Within HSE, C on Si's site next to interstitial Fe in diamond cubic Si (space group Fd-3m) is found to have an E_b (positive means attraction) for E_F at the VBM of -0.03 eV, an E_b (positive means attraction) for E_F at midgap of -0.03 eV, an E_b (positive means attraction) for E_F at the CBM of -0.13 eV and an E_b (positive means attraction) for neutral pair from neutral constituents of -0.13 eV.
Within r²SCAN, Zn on Sn's site next to Zn on Sn's site in rutile SnO2 (space group P42/mnm) is found to have an E_b (positive means attraction) for Zn_Sn²⁻ + Zn_Sn¹⁻ ⇌ (Zn_Sn–Zn_Sn)³⁻ of -0.25 eV.
Substitutional C on the O site complexed with an interstitial F atom in monoclinic hafnium oxide (space group P2₁/c) was studied in r²SCAN (remark: the host may rearrange around C_O–F_i(-1); C_O–F_i can rearrange into a lower defect; F_i can rearrange into a lower defect), where its E_b (positive means attraction) for C_O⁰ + Fᵢ¹⁻ ⇌ (C_O–Fᵢ)¹⁻ equals 1.34 eV.
Within r²SCAN, a substitutional Mg atom complexed with a substitutional Sn atom in cubic diamond (carbon) is found to have an E_b (positive means attraction) for Mg_C¹⁺ + Sn_C⁰ ⇌ (Mg_C–Sn_C)¹⁺ of 4.90 eV, an E_b (positive means attraction) for Mg_C⁰ + Sn_C⁰ ⇌ (Mg_C–Sn_C)⁰ of 5.28 eV, an E_b (positive means attraction) for Mg_C¹⁻ + Sn_C⁰ ⇌ (Mg_C–Sn_C)¹⁻ of 2.87 eV and an E_b (positive means attraction) for Mg_C²⁻ + Sn_C⁰ ⇌ (Mg_C–Sn_C)²⁻ of 0.72 eV.
Al on Si's site next to Hf on Si's site in β-Si3N4 (space group P63/m) was studied in HSE (remark: some electrons of Al_Si–Hf_Si(-2) may be the host's own), where its E_b (positive means attraction) for Al_Si¹⁻ + Hf_Si¹⁻ ⇌ (Al_Si–Hf_Si)²⁻ equals -0.53 eV.
Substitutional Zr on the Y site complexed with an Y monovacancy in bixbyite yttrium oxide was studied in PBE0, where its E_b (positive means attraction) for Zr_Y¹⁺ + V_Y³⁻ ⇌ (Zr_Y–V_Y)²⁻ equals 1.07 eV.
Al on Zr's site next to N on O's site in monoclinic ZrO2 (space group P21/c) was studied in PBE0, where its E_b (positive means attraction) for Al_Zr¹⁻ + N_O⁴⁺ ⇌ (Al_Zr–N_O)³⁺ equals 2.92 eV and its E_b (positive means attraction) for Al_Zr¹⁻ + N_O¹⁻ ⇌ (Al_Zr–N_O)²⁻ equals -0.31 eV.
Substitutional Mg on the Si site complexed with an interstitial H atom in quartz (silica) (space group P3₂21) was studied in r²SCAN (remark: Mg_Si–H_i(-3) is lower with its parts further apart; the host may rearrange around Mg_Si–H_i(-3); Mg_Si–H_i(-3) may not be converged), where its E_b (positive means attraction) for Mg_Si²⁻ + Hᵢ¹⁻ ⇌ (Mg_Si–Hᵢ)³⁻ equals -1.41 eV.
An O monovacancy complexed with an interstitial H atom in IGZO (space group P2/m) (an ordered alloy) was studied in HSE (remark: v_O–H_i(+3) may not be converged), where its E_b (positive means attraction) for E_F at the VBM equals -0.32 eV and its E_b (positive means attraction) for E_F at midgap equals -0.32 eV.
Within HSE, substitutional B on the Al site complexed with substitutional Zr on the Al site in wurtzite aluminum nitride (remark: some electrons of B_Al–Zr_Al(-2) may be the host's own) is found to have an E_b (positive means attraction) for E_F at the CBM of 0.74 eV.
Within r²SCAN, substitutional Zr on the Sc site complexed with a Sc monovacancy in cubic scandium oxide is found to have an E_b (positive means attraction) for Zr_Sc¹⁺ + V_Sc³⁻ ⇌ (Zr_Sc–V_Sc)²⁻ of 0.97 eV.
Substitutional N on the O site complexed with substitutional Zn on the Al site in corundum (alumina) was studied in HSE, where its E_b (positive means attraction) for E_F at midgap equals -0.65 eV, its E_b (positive means attraction) for E_F at the CBM equals -0.65 eV and its E_b (positive means attraction) for neutral pair from neutral constituents equals 1.21 eV.